Computed values

Compound & Symmetry & Theory & Result \\
\hline
K2LiMnBr5 & Cmc21 & r2SCAN+U+rVV10 & d_NN(Li–Br) 2.49 Å; d_NN(Mn–Br) 2.50 Å; d_NN(K–Br) 3.21 Å \\
LaCo₂CmO₆ & Pmc2₁ & r2SCAN+U & d_NN(Co–O) 1.92 Å; minimum Cm–O interatomic distance 2.35 Å; d_NN(La–O) 2.40 Å \\
Ca₂Mg₂Zn & R-3m & DFT (r2SCAN) & d_NN(Mg–Zn) 2.77 Å; d_NN(Ca–Zn) 3.21 Å \\
Rb₃LuV₂O₈ & P-3m1 & DFT (r2SCAN) & d_NN(V–O) 1.65 Å; d_NN(Lu–O) 2.21 Å; d_NN(Rb–O) 2.73 Å \\
ScCo₆Ga₅ & Cmmm & DFT (r2SCAN) & d_NN(Co–Ga) 2.45 Å; d_NN(Sc–Co) 2.56 Å \\
Fr₂CuMnCl₆ & I4/mmm & r2SCAN+U+rVV10 & d_NN(Cu–Cl) 2.32 Å; d_NN(Mn–Cl) 2.37 Å; d_NN(Fr–Cl) 3.52 Å \\
CrCoRh2 & I4/mmm & DFT (r2SCAN) & d_NN(Co–Rh) 2.62 Å; d_NN(Cr–Rh) 2.62 Å \\
Sc₄RhZn₂In & R-3m & DFT (r2SCAN) & d_NN(Sc–Rh) 2.69 Å; d_NN(Sc–Zn) 2.83 Å; d_NN(Sc–In) 2.99 Å \\
HgAl₂Te₃S & P1 & r2SCAN+rVV10 & d_NN(Al–S) 2.26 Å; d_NN(Al–Te) 2.62 Å; d_NN(Hg–S) 2.72 Å \\
RbPbCrCl6 & P312 & r2SCAN+U+rVV10 & d_NN(Cr–Cl) 2.37 Å; d_NN(Pb–Cl) 2.88 Å; d_NN(Rb–Cl) 3.23 Å \\
GaUF₆ & Fm-3m & r2SCAN+U & d_NN(U–F) 2.08 Å; d_NN(Ga–F) 2.56 Å \\
Hf2VSi2 & P4/mbm & DFT (r2SCAN) & NN Si–Si separation 2.40 Å; d_NN(V–Si) 2.60 Å; d_NN(Hf–Si) 2.63 Å \\
Th2Pd & I4/mcm & DFT (r2SCAN) & NN Pd–Pd separation 2.98 Å; d_NN(Th–Pd) 3.12 Å \\
AuInS2 & I-42m & r2SCAN+rVV10 & d_NN(Au–S) 2.31 Å; d_NN(In–S) 2.53 Å \\
Mn₂WGa & Fm-3m & DFT (r2SCAN) & d_NN(Mn–Ga) 2.64 Å; d_NN(Mn–W) 2.64 Å \\
Cs3Ag2CoCl9 & P-3m1 & r2SCAN+U+rVV10 & d_NN(Co–Cl) 2.44 Å; d_NN(Ag–Cl) 2.54 Å; d_NN(Cs–Cl) 3.56 Å \\
Cs3BiSb2O6 & P-3m1 & DFT (r2SCAN) & d_NN(Sb–O) 1.95 Å; d_NN(Bi–O) 2.38 Å; d_NN(Cs–O) 3.17 Å \\
Fr₂KNbTe₄ & I-42m & r2SCAN+rVV10 & d_NN(Nb–Te) 2.63 Å; d_NN(K–Te) 3.43 Å; d_NN(Fr–Te) 3.79 Å \\
Zr₆Zn₂₃ & Fm-3m & DFT (r2SCAN) & NN Zn–Zn separation 2.48 Å; d_NN(Zr–Zn) 2.91 Å \\
TlCr(PO4)2 & R-3 & r2SCAN+U & d_NN(P–O) 1.53 Å; d_NN(Cr–O) 1.89 Å; d_NN(Tl–O) 2.81 Å \\
SrNiIrZn & R3m & DFT (r2SCAN) & d_NN(Ni–Ir) 2.45 Å; d_NN(Ir–Zn) 2.50 Å; d_NN(Sr–Ni) 2.96 Å \\
IrPt₂Zn₈ & Immm & DFT (r2SCAN) & d_NN(Ir–Zn) 2.57 Å; d_NN(Pt–Zn) 2.58 Å; NN Zn–Zn separation 2.63 Å \\
NaCa2PaSe4 & P2/m & r2SCAN+rVV10 & d_NN(Pa–Se) 2.91 Å; d_NN(Ca–Se) 2.93 Å; d_NN(Na–Se) 2.95 Å \\
Rb2Pa3UO12 & R-3m & DFT (r2SCAN) & d_NN(U–O) 2.07 Å; d_NN(Pa–O) 2.15 Å; d_NN(Rb–O) 3.23 Å \\